Simulation summary

1. ordered In0.8Ga0.2Br [I4/m, No. 87]: r2SCAN+rVV10 hole mass (in the ab plane) 0.39 m_e, hole mass (along c) 0.43 m_e
2. Ba2TeF2 [I4/mmm, No. 139]: r2SCAN+rVV10 hole mass (in the ab plane) 0.58 m_e
3. TlAgZrF6 [P312, No. 149]: r2SCAN hole mass (along c) 41 m_e
4. LiAgF4 [C2/m]: r2SCAN hole mass (at 5° from c) 1.3 m_e, hole mass (along b) 5.9 m_e, hole mass (at 5° from the normal to the bc plane) 22 m_e
5. CsAgCu2Se2 [C2/m, No. 12]: r2SCAN+rVV10 hole mass (along b) 0.32 m_e, hole mass (along [101]) 1.4 m_e, hole mass (at 20° from [10−1]) 1.8 m_e
6. ordered K0.5Li0.5FeBr4 [P-3, No. 147]: r2SCAN+U+rVV10 hole mass (in the ab plane) 4.5 m_e, hole mass (along c) 3.6 m_e
7. ordered Zr0.5Ti0.5O2 [I4_1/a, No. 88]: r2SCAN hole mass (in the ab plane) 1.9 m_e, hole mass (along c) 4.0 m_e
8. Na2CaPbCl8 [P2/m, No. 10]: r2SCAN+rVV10 hole mass (at 16° from the normal to the bc plane) 5.9 m_e, hole mass (at 16° from c) 10 m_e, hole mass (along b) 48 m_e
9. Cs2CdPH [P2_1/m, No. 11]: r2SCAN+rVV10 hole mass (along b) 1.4 m_e, hole mass (at 6° from c) 12 m_e, hole mass (at 6° from the normal to the bc plane) 13 m_e
10. C26H28N6O4S2 [P-1, No. 2]: r2SCAN+rVV10 hole mass (at 9° from a) 5.1 m_e, hole mass (at 4° from [01−1]) 31 m_e
11. BiCo2GaS6 [P2_1/m, No. 11]: r2SCAN hole mass (normal to the bc plane) 0.61 m_e, hole mass (along b) 0.69 m_e, hole mass (along c) 1.4 m_e
12. Ba6As3Br2Cl [P-3m1, No. 164]: r2SCAN+rVV10 hole mass (in the ab plane) 2.4 m_e, hole mass (along c) 12 m_e
13. Ca3SnH2 [Cmcm]: r2SCAN hole mass (along a) 0.21 m_e, hole mass (along b) 1.8 m_e, hole mass (along c) 2.2 m_e
14. BaFeN3 [Cmcm, No. 63]: r2SCAN hole mass (along a) 1.9 m_e, hole mass (along c) 2.1 m_e, hole mass (along b) 23 m_e
15. 10H-ZnS [P63mc]: r2SCAN hole mass (in the ab plane) 1.1 m_e, hole mass (along c) 1.4 m_e [experiment: ZnS (wurtzite, P63mc): hole mass = 0.51 m_e (in the basal plane), hole mass = 1.4 m_e (along c)]
16. CsGdO2 [P6_3/mmc, No. 194]: r2SCAN hole mass (in the ab plane) 8.9 m_e, hole mass (along c) 5.1 m_e